With r2SCAN+D3(BJ), we obtain for AuN2Te (P-1, no. 2) a unit-cell volume of 205.3 Å³ and a number of atoms in the cell of 8. Calculations on PtAl5 (I4/mcm) with HSEsol yield a unit-cell volume of 397.5 Å³, a number of atoms in the cell of 24 and a volume per atom of 16.56 Å³. Calculations on NaCl-type GaTe with r2SCAN+rVV10 yield a unit-cell volume of 197.7 Å³, a number of formula units Z of 4 and a volume per atom of 24.71 Å³. With optB86b-vdW, we obtain for Ba4Ga4SnSe12 (P-421c, no. 114) a unit-cell volume of 1215 Å³ and a number of formula units Z of 2. With r2SCAN+D3(BJ), we obtain for Si3GeS8 (I-42m, no. 121) a unit-cell volume of 507.3 Å³ and a number of atoms in the cell of 24. With PET-OMAD-S (machine-learned potential), we obtain for YInN2 (P3m1, no. 156) a unit-cell volume (4 atoms) of 66.31 Å³ and a volume per atom of 16.58 Å³. With GGA-PBEsol, we obtain for BaCaZn (P4/mmm, no. 123) a unit-cell volume (Z = 2) of 206.4 Å³. With OFR2, we obtain for Pd2AgSn (P4/mmm, no. 123) a unit-cell volume of 66.49 Å³ and a number of formula units Z of 1. Calculations on Pd5Bi2Se2 (C2/m) with r²SCAN yield a unit-cell volume of 404.8 Å³ and a number of atoms in the cell of 18. With GGA-PBEsol, we obtain for Hf5AlC2 (P-6m2) a unit-cell volume of 134.5 Å³ and a number of atoms in the cell of 8. With r²SCAN, we obtain for hexagonal Y2O2S (P-3m1, no. 164) a unit-cell volume (Z = 1) of 82.25 Å³. Calculations on Rb2Te2 (P-62m, no. 189) with r2SCAN+rVV10 yield a unit-cell volume (12 atoms) of 559.6 Å³. Calculations on CuAl2O4 spinel with r²SCAN yield a unit-cell volume (56 atoms) of 525.9 Å³ and a volume per atom of 9.390 Å³. Calculations on HfMoN2 (P-3m1, no. 164) with SevenNet-l3i5 (machine-learned potential) yield a unit-cell volume (Z = 1) of 44.96 Å³. With GGA-PBE, we obtain for Co3PtPdNi (Pmm2, no. 25) a unit-cell volume of 75.73 Å³ and a number of atoms in the cell of 6. Calculations on Rh7Al (Fm-3m, no. 225) with r²SCAN yield a unit-cell volume of 438.3 Å³, a number of formula units Z of 4 and a volume per atom of 13.70 Å³.